Computed values

formula; symmetry; theory; remark; result
InAu4CuMg2; R-3m, No. 166; DFT (r2SCAN); -; "cell volume V (hexagonal axes) 413.0 Å³; number of atoms in the cell 24"
Sn2HgAg2Br6; P-1, No. 2; r2SCAN+rVV10; -; "cell volume 318.7 Å³; number of atoms in the cell 11; volume per atom 28.97 Å³"
Nb2Mn2O7; C2/m, No. 12; DFT-PBEsol; not the ground state; "cell volume V 303.9 Å³; number of atoms in the cell 22; volume per atom 13.81 Å³"
TiHf4N4; I4/m, No. 87; DFT-PBEsol; -; volume of the conventional unit cell (18 atoms) 219.0 Å³
In2B2N3As; Pmm2, No. 25; DFT-PBE; -; unit cell volume (Z = 1) 112.1 Å³
PtRu; P4/mmm, No. 123; DFT-PBE; -; "cell volume 29.38 Å³; number of atoms in the cell 2; volume per atom 14.69 Å³"
indium(III) sulfide; R-3c, No. 167; hybrid DFT (HSE06); -; "unit-cell volume (hexagonal axes, Z = 6) 663.3 Å³; volume per atom 22.11 Å³"
Mg3RbKGeP4; P2, No. 3; DFT-PBEsol; -; "cell volume V 245.9 Å³; number of atoms in the cell 10; volume per atom 24.59 Å³"
MoCu3; P-1; DFT (r2SCAN); -; "unit-cell volume 606.7 Å³; number of atoms in the cell 48; volume per atom 12.64 Å³"
Nd2NI3; P-1, No. 2; vdW-DF-cx; -; "cell volume 781.9 Å³; number of formula units Z 4"
GaAu2CoSc4; R-3m, No. 166; SG4; -; volume of the conventional unit cell (hexagonal axes, 24 atoms) 427.9 Å³
Hf2SeTe3; Pm; DFT-PBEsol; -; unit-cell volume (6 atoms) 167.7 Å³
As2O5; P212121; r2SCAN+rVV10; -; "unit cell volume 338.0 Å³; number of atoms in the cell 28"
Mg3InN3; R-3m; DFT (r2SCAN); -; "cell volume (hexagonal axes, Z = 6) 543.9 Å³; volume per atom 12.95 Å³"
GaZnF5; Immm, No. 71; DFT (r2SCAN); -; volume of the conventional unit cell (Z = 2) 173.7 Å³
low cristobalite (silica); -; DFT-PBEsol; -; unit-cell volume (12 atoms) 152.9 Å³
Ge3Se2S; C2/m, No. 12; r2SCAN+rVV10; -; unit cell volume (Z = 4) 504.7 Å³
HgZn5Se6; P1, No. 1; r2SCAN+D3(BJ); -; unit cell volume (Z = 1) 253.5 Å³
PuRb2CsCl5; Immm, No. 71; r2SCAN+rVV10; -; "conventional cell volume 653.0 Å³; number of atoms in the cell 18"
Co2GaTa; I4/mmm, No. 139; MACE-MPA-0 (machine-learned potential); -; "unit cell volume 104.0 Å³; number of atoms in the cell 8"
Mg2NaCsP2; P4mm, No. 99; vdW-DF2; -; "volume of the unit cell 170.8 Å³; number of atoms in the cell 6; volume per atom 28.46 Å³"
Zn5Se4Te; P3m1, No. 156; Stillinger-Weber (force field); -; "unit cell volume 480.4 Å³; number of formula units Z 2; volume per atom 24.02 Å³"
ZnRhRuMn; F-43m, No. 216; DFT (r2SCAN); -; "cell volume 212.2 Å³; number of atoms in the cell 16"
V2MnSe3; P63/mmc, No. 194; DFT (r2SCAN); -; "cell volume V 227.9 Å³; number of formula units Z 2"
TlRb2PO4; Imm2, No. 44; DFT (r2SCAN); -; "unit cell volume (16 atoms) 302.7 Å³; volume per atom 18.92 Å³"
Al2MnV; Imm2, No. 44; DFT (LDA); -; "unit-cell volume (Z = 2) 98.46 Å³; volume per atom 12.31 Å³"
Pt3Nb; P21/m, No. 11; AM05; -; unit-cell volume (16 atoms) 244.5 Å³
Al2Fe2YC; P4/mmm, No. 123; PET-OMat-S (machine-learned potential); -; "unit cell volume 82.58 Å³; number of atoms in the cell 6"
Al3PdSr; Pnma, No. 62; DFT (r2SCAN); -; cell volume V (20 atoms) 410.2 Å³
Mo2ReMnNb8; C2/m, No. 12; PET-OMat-S (machine-learned potential); -; volume of the conventional unit cell (24 atoms) 407.2 Å³
RhGa2In; I-4m2; vdW-DF2; -; "unit cell volume 160.1 Å³; number of atoms in the cell 8"
ordered Cd0.75Hg0.25Te; P-43m, No. 215; RPBE; -; "unit cell volume 304.5 Å³; number of atoms in the cell 8"